According to r2SCAN+rVV10 with HSE06 band edges, Cu2MoSe4 (space group P-42m) has an n-type doping limit (E_CBM − EF) of -0.44 eV.
At the r2SCAN+rVV10 with HSE06 band edges level, InAsS4 (space group I-4) shows an n-type doping limit (E_CBM − EF) of 0.45 eV.
At the r2SCAN with HSE06 band edges level, Ag8GeS6 (space group Pna21) shows an n-type doping limit (E_CBM − EF) of 0.25 eV.
According to r2SCAN+rVV10 with HSE06 band edges, 1T-zirconium(IV) selenide has an n-type doping limit (E_CBM − EF) of -1.15 eV.